Computed values

formula & space group & method & result \\
\hline
In & Im-3m & RPBE & conventional cell volume (2 atoms) 56.84 Å³; volume per atom 28.42 Å³ \\
Zn$_2$Ru$_4$CaGe$_2$ & #139 & DFT (r2SCAN) & conventional cell volume (18 atoms) 287.5 Å³ \\
Hg$_3$La$_2$Sr & #123 & HSEsol & conventional cell volume (6 atoms) 177.1 Å³ \\
InB2N2P & P3m1 & DFT (r2SCAN) & conventional cell volume 66.72 Å³; number of formula units Z 1 \\